DFT results

LiScI4 (C2/m) / r2SCAN+rVV10 shifted to the HSE06 gap / theoretical absorption onset energy minus bandgap: 0.03 eV / energy at which direct absorption first reaches 10 per micrometre: 3.41 eV / direct absorption coefficient at 589 nm: 0.00 per μm / limiting efficiency of a 0.5-micrometre-thick solar cell based on the direct absorption spectrum: 8.3 %
Bi14O16(SO2)(SO4)4 (C2) / r2SCAN shifted to the HSE06 gap + spin-orbit coupling / theoretical absorption onset energy minus bandgap: 0.10 eV / energy at which direct absorption first reaches 10 per micrometre: 4.26 eV / direct absorption coefficient at 589 nm: 8.3 per μm / limiting efficiency of a 0.5-micrometre-thick solar cell based on the direct absorption spectrum: 25.3 %
LaMnInSe3 (P21/m) / r2SCAN+rVV10 shifted to the HSE06 gap / theoretical absorption onset energy minus bandgap: 0.43 eV / energy at which direct absorption first reaches 10 per micrometre: 2.76 eV / direct absorption coefficient at 589 nm: 0.11 per μm / limiting efficiency of a 0.5-micrometre-thick solar cell based on the direct absorption spectrum: 13.4 %
PtAuCl4 (P-1) / r2SCAN+rVV10 shifted to the HSE06 gap / theoretical absorption onset energy minus bandgap: 0.16 eV / energy at which direct absorption first reaches 10 per micrometre: 1.63 eV / limiting efficiency of a 0.5-micrometre-thick solar cell based on the direct absorption spectrum: 27.3 %
Nb3AtBr7 (P3m1) / r2SCAN+rVV10 shifted to the HSE06 gap / theoretical absorption onset energy minus bandgap: 0.08 eV / energy at which direct absorption first reaches 10 per micrometre: 1.22 eV / direct absorption coefficient at 589 nm: 3.4 per μm / limiting efficiency of a 0.5-micrometre-thick solar cell based on the direct absorption spectrum: 28.1 %
Rb2K3IrO6 (C2/m) / r2SCAN shifted to the HSE06 gap / theoretical absorption onset energy minus bandgap: 0.03 eV / energy at which direct absorption first reaches 10 per micrometre: 1.37 eV / direct absorption coefficient at 589 nm: 0.096 per μm / limiting efficiency of a 0.5-micrometre-thick solar cell based on the direct absorption spectrum: 25.8 %
alpha-SnSe (Pnma) / r2SCAN+rVV10 shifted to the HSE06 gap / theoretical absorption onset energy minus bandgap: 0.37 eV / energy at which direct absorption first reaches 10 per micrometre: 1.81 eV / direct absorption coefficient at 589 nm: 32 per μm / limiting efficiency of a 0.5-micrometre-thick solar cell based on the direct absorption spectrum: 22.8 %
CsScInCl6 (P312) / r2SCAN+rVV10 shifted to the HSE06 gap / theoretical absorption onset energy minus bandgap: 0.14 eV / energy at which direct absorption first reaches 10 per micrometre: 1.09 eV / direct absorption coefficient at 589 nm: 0.00 per μm / limiting efficiency of a 0.5-micrometre-thick solar cell based on the direct absorption spectrum: 5.6 %
bismuth selenide (P21/m) / r2SCAN+rVV10 shifted to the HSE06 gap / theoretical absorption onset energy minus bandgap: 0.17 eV / energy at which direct absorption first reaches 10 per micrometre: 1.99 eV / direct absorption coefficient at 589 nm: 17 per μm / limiting efficiency of a 0.5-micrometre-thick solar cell based on the direct absorption spectrum: 27.1 %
TlLaTeSe (R3m) / r2SCAN+rVV10 shifted to the HSE06 gap / theoretical absorption onset energy minus bandgap: 0.99 eV / energy at which direct absorption first reaches 10 per micrometre: 3.15 eV / direct absorption coefficient at 589 nm: 0.00 per μm / limiting efficiency of a 0.5-micrometre-thick solar cell based on the direct absorption spectrum: 5.6 %
ordered WSe0.5S1.5 (Pm) / r2SCAN+rVV10 shifted to the HSE06 gap / theoretical absorption onset energy minus bandgap: 0.68 eV / energy at which direct absorption first reaches 10 per micrometre: 2.31 eV / direct absorption coefficient at 589 nm: 0.00 per μm / limiting efficiency of a 0.5-micrometre-thick solar cell based on the direct absorption spectrum: 11.9 %
Ni7UO2(BO4)2(BO3)2 (Pnnm) / r2SCAN+U shifted to the HSE06 gap / theoretical absorption onset energy minus bandgap: 0.29 eV / energy at which direct absorption first reaches 10 per micrometre: 3.30 eV / direct absorption coefficient at 589 nm: 0.00 per μm / limiting efficiency of a 0.5-micrometre-thick solar cell based on the direct absorption spectrum: 10.7 %
RbBaPaSe4 (I4mm) / r2SCAN+rVV10 shifted to the HSE06 gap / theoretical absorption onset energy minus bandgap: 0.66 eV / energy at which direct absorption first reaches 10 per micrometre: 2.50 eV / direct absorption coefficient at 589 nm: 0.23 per μm / limiting efficiency of a 0.5-micrometre-thick solar cell based on the direct absorption spectrum: 12.3 %
La2GeBr2 (R-3m) / r2SCAN+rVV10 shifted to the HSE06 gap / theoretical absorption onset energy minus bandgap: 0.13 eV / energy at which direct absorption first reaches 10 per micrometre: 0.89 eV / direct absorption coefficient at 589 nm: 22 per μm / limiting efficiency of a 0.5-micrometre-thick solar cell based on the direct absorption spectrum: 21.5 %
SrCaGaGeN (P21/m) / r2SCAN shifted to the HSE06 gap / theoretical absorption onset energy minus bandgap: 1.00 eV / energy at which direct absorption first reaches 10 per micrometre: 1.55 eV / direct absorption coefficient at 589 nm: 31 per μm / limiting efficiency of a 0.5-micrometre-thick solar cell based on the direct absorption spectrum: 5.9 %
Fr2CuMnS4 (Fddd) / r2SCAN+rVV10 shifted to the HSE06 gap / theoretical absorption onset energy minus bandgap: 0.17 eV / energy at which direct absorption first reaches 10 per micrometre: 1.07 eV / direct absorption coefficient at 589 nm: 9.8 per μm / limiting efficiency of a 0.5-micrometre-thick solar cell based on the direct absorption spectrum: 24.1 %
KPuSe4 (P4/nbm) / r2SCAN+rVV10 shifted to the HSE06 gap / theoretical absorption onset energy minus bandgap: 0.06 eV / direct absorption coefficient at 589 nm: 3.3 per μm / limiting efficiency of a 0.5-micrometre-thick solar cell based on the direct absorption spectrum: 25.5 %
Cs6WP4 (P63mc) / r2SCAN+rVV10 shifted to the HSE06 gap / theoretical absorption onset energy minus bandgap: 0.53 eV / energy at which direct absorption first reaches 10 per micrometre: 2.02 eV / direct absorption coefficient at 589 nm: 13 per μm / limiting efficiency of a 0.5-micrometre-thick solar cell based on the direct absorption spectrum: 18.3 %
PbSc2S4 (Pnma) / r2SCAN shifted to the HSE06 gap / theoretical absorption onset energy minus bandgap: 0.48 eV / energy at which direct absorption first reaches 10 per micrometre: 3.32 eV / direct absorption coefficient at 589 nm: 0.00 per μm / limiting efficiency of a 0.5-micrometre-thick solar cell based on the direct absorption spectrum: 5.2 %
Sr3Bi2Se6 (R-3m) / r2SCAN shifted to the HSE06 gap + spin-orbit coupling / theoretical absorption onset energy minus bandgap: 0.04 eV / energy at which direct absorption first reaches 10 per micrometre: 1.69 eV / direct absorption coefficient at 589 nm: 17 per μm / limiting efficiency of a 0.5-micrometre-thick solar cell based on the direct absorption spectrum: 19.8 %
KMgTiBr6 (Cc) / r2SCAN+U+rVV10 shifted to the HSE06 gap / theoretical absorption onset energy minus bandgap: 1.12 eV / energy at which direct absorption first reaches 10 per micrometre: 3.96 eV / direct absorption coefficient at 589 nm: 0.00 per μm / limiting efficiency of a 0.5-micrometre-thick solar cell based on the direct absorption spectrum: 2.7 %
Li2TlNpO6 (R3) / r2SCAN shifted to the HSE06 gap + spin-orbit coupling / theoretical absorption onset energy minus bandgap: 0.30 eV / energy at which direct absorption first reaches 10 per micrometre: 3.40 eV / direct absorption coefficient at 589 nm: 0.00 per μm / limiting efficiency of a 0.5-micrometre-thick solar cell based on the direct absorption spectrum: 12.1 %
Na3BaSr2Bi3 (Amm2) / r2SCAN+rVV10 shifted to the HSE06 gap / theoretical absorption onset energy minus bandgap: 0.18 eV / energy at which direct absorption first reaches 10 per micrometre: 1.82 eV / direct absorption coefficient at 589 nm: 21 per μm / limiting efficiency of a 0.5-micrometre-thick solar cell based on the direct absorption spectrum: 25.6 %
Mg9Si5 (R32) / r2SCAN shifted to the HSE06 gap / theoretical absorption onset energy minus bandgap: 0.32 eV / energy at which direct absorption first reaches 10 per micrometre: 1.08 eV / direct absorption coefficient at 589 nm: 65 per μm / limiting efficiency of a 0.5-micrometre-thick solar cell based on the direct absorption spectrum: 3.4 %
Tl2MnNp2S6 (C2/m) / r2SCAN+rVV10 shifted to the HSE06 gap / theoretical absorption onset energy minus bandgap: 0.03 eV / energy at which direct absorption first reaches 10 per micrometre: 3.36 eV / direct absorption coefficient at 589 nm: 6.7 per μm / limiting efficiency of a 0.5-micrometre-thick solar cell based on the direct absorption spectrum: 21.7 %
SbSiTe3 (R-3) / r2SCAN+rVV10 shifted to the HSE06 gap / theoretical absorption onset energy minus bandgap: 0.27 eV / energy at which direct absorption first reaches 10 per micrometre: 1.52 eV / direct absorption coefficient at 589 nm: 38 per μm / limiting efficiency of a 0.5-micrometre-thick solar cell based on the direct absorption spectrum: 25.1 %
ordered Na0.5Li0.5PuS2 (Cmcm) / r2SCAN shifted to the HSE06 gap / theoretical absorption onset energy minus bandgap: 0.16 eV / energy at which direct absorption first reaches 10 per micrometre: 2.22 eV / direct absorption coefficient at 589 nm: 0.00 per μm / limiting efficiency of a 0.5-micrometre-thick solar cell based on the direct absorption spectrum: 17.8 %
Cs2MnCl4F2 (I4/mmm) / r2SCAN+U+rVV10 shifted to the HSE06 gap / theoretical absorption onset energy minus bandgap: 0.17 eV / energy at which direct absorption first reaches 10 per micrometre: 2.73 eV / direct absorption coefficient at 589 nm: 0.00 per μm / limiting efficiency of a 0.5-micrometre-thick solar cell based on the direct absorption spectrum: 14.9 %
Ca3As2F (C2/c) / r2SCAN shifted to the HSE06 gap / theoretical absorption onset energy minus bandgap: 0.19 eV / energy at which direct absorption first reaches 10 per micrometre: 2.64 eV / direct absorption coefficient at 589 nm: 4.2 per μm / limiting efficiency of a 0.5-micrometre-thick solar cell based on the direct absorption spectrum: 24.6 %
Mg2Sc3TiS8 (R-3m) / r2SCAN shifted to the HSE06 gap / theoretical absorption onset energy minus bandgap: 0.37 eV / energy at which direct absorption first reaches 10 per micrometre: 2.14 eV / direct absorption coefficient at 589 nm: 3.3 per μm / limiting efficiency of a 0.5-micrometre-thick solar cell based on the direct absorption spectrum: 12.9 %
SnTe2Se6 (C2/m) / r2SCAN+rVV10 shifted to the HSE06 gap / theoretical absorption onset energy minus bandgap: 0.42 eV / energy at which direct absorption first reaches 10 per micrometre: 1.45 eV / direct absorption coefficient at 589 nm: 35 per μm / limiting efficiency of a 0.5-micrometre-thick solar cell based on the direct absorption spectrum: 13.9 %
Sr2NpVO6 (P21/c) / r2SCAN shifted to the HSE06 gap / theoretical absorption onset energy minus bandgap: 0.09 eV / energy at which direct absorption first reaches 10 per micrometre: 2.12 eV / direct absorption coefficient at 589 nm: 8.6 per μm / limiting efficiency of a 0.5-micrometre-thick solar cell based on the direct absorption spectrum: 21.4 %